DFT results

Compound, Space group, Method, Pugh ratio (K/G), Speed of sound (longitudinal) [km/s], Transverse elastic wave velocity vt [km/s], Mean sound velocity vm [km/s], Debye temp. [K], "κL,min [W/m-K]"
monoclinic Ag1 Fe1 Ge2 O6, "C2/c, no. 15", r2SCAN+U, 2.28, 5.68, 2.99, 3.34, 433, 1.2